DFT results

RhAl₆Ge₂ (P-62m, no. 189) by r²SCAN → unit cell volume (9 atoms) 147.4 Å³
Ra₂YSbO₆ (Fm-3m, no. 225) by PET-MAD-S 1.6 (machine-learned potential) → cell volume (Z = 4) 632.0 Å³, volume per atom 15.80 Å³
HfTeSe (P3m1) by r²SCAN+rVV10 → unit cell volume (3 atoms) 84.18 Å³, volume per atom 28.06 Å³
K (Im-3m) by MACE-MPA-0 (machine-learned potential) → conventional cell volume (2 atoms) 149.6 Å³
NaCuHgSiSSe₃ (P1, no. 1) by SevenNet-0 (machine-learned potential) → volume of the unit cell (Z = 1) 201.5 Å³
cesium strontium iodide (Cmcm, no. 63) by r²SCAN+rVV10 → unit cell volume (20 atoms) 929.8 Å³
Mg2NbRh4In (P4/mmm) by LAK → volume of the unit cell 129.3 Å³, number of formula units Z 1
SbGaO₃ (Pm-3m, no. 221) by HSE06 → cell volume V (5 atoms) 55.55 Å³
TaW5N6 (P-6m2) by vdW-DF-cx → conventional cell volume (12 atoms) 123.9 Å³
Y₂PdGa (P2₁/m, no. 11) by r²SCAN → conventional cell volume 184.2 Å³, number of atoms in the cell 8, volume per atom 23.03 Å³
CaSnI₄ (P2/m, no. 10) by HSE06 → unit cell volume 275.9 Å³, number of atoms in the cell 6
LiFe₂Ir₄Ga (Pmm2, no. 25) by r²SCAN → unit cell volume 107.7 Å³, number of formula units Z 1, volume per atom 13.46 Å³
Zn₈Ge₈Sb₁₅As (C2, no. 5) by HSEsol → unit cell volume 1749 Å³, number of formula units Z 2
NaNdW2O8 (I-4) by r²SCAN → conventional cell volume 321.8 Å³, number of atoms in the cell 24
K₂Ga₃ (I4/mmm, no. 139) by r²SCAN → unit cell volume 546.2 Å³, number of atoms in the cell 20, volume per atom 27.31 Å³
Zr2AuIn (P4/mmm) by r²SCAN → unit cell volume 82.80 Å³, number of formula units Z 1
Ca2MgAuN (P4/mmm) by r²SCAN+SOC → volume of the conventional unit cell (Z = 1) 98.48 Å³
V3Ru2Rh4Ga3 (P-3m1) by r²SCAN → cell volume (Z = 1) 162.5 Å³
Li₄Mg₈GaAg₃ (Pm-3m, no. 221) by PET-MAD-S 1.6 (machine-learned potential) → volume of the conventional unit cell 288.8 Å³, number of atoms in the cell 16
Cu₃Au₂ (P4/m, no. 83) by r²SCAN → unit cell volume (Z = 2) 139.6 Å³
Hg₂SnPbP₄ (I-4, no. 82) by GGA-PBEsol → volume of the unit cell (Z = 2) 412.3 Å³
NaAgI2 (I-42d) by r²SCAN+rVV10 → unit cell volume 618.1 Å³, number of atoms in the cell 16
Ba₃Sr₅Ge₁₆ (Pm, no. 6) by PET-MAD-S 1.6 (machine-learned potential) → unit-cell volume 680.8 Å³, number of formula units Z 1
TaNb₃Bi₄ (Pmm2, no. 25) by PET-MAD-S 1.6+D3(BJ) (machine-learned potential) → conventional cell volume (8 atoms) 180.7 Å³
YTi₂N₃ (P-3m1, no. 164) by vdW-DF2 → volume of the unit cell (Z = 1) 70.12 Å³
In2GaAl3As6 (C2/m) by r²SCAN → unit-cell volume (24 atoms) 482.5 Å³
cubic boron arsenide (F-43m, no. 216) by GFN1-xTB (tight binding) → volume of the unit cell 104.4 Å³, number of formula units Z 4, volume per atom 13.06 Å³
GdAgGe (P-62m, no. 189) by GGA-PBEsol → unit cell volume 183.1 Å³, number of formula units Z 3
AlGaMgO₄ (R3m, no. 160) by PET-MAD-S 1.6 (machine-learned potential) → unit cell volume (hexagonal axes, 21 atoms) 215.9 Å³
In₃GaNAs₃ (Pmm2, no. 25) by MACE-MPA-0 (machine-learned potential) → unit cell volume (Z = 1) 192.9 Å³
barium magnesium fluoride (Cmcm, no. 63) by GGA-PBEsol → unit cell volume (24 atoms) 340.5 Å³, volume per atom 14.19 Å³
SnGe2O6 (P-31m) by GGA-PBEsol → volume of the conventional unit cell (Z = 1) 92.03 Å³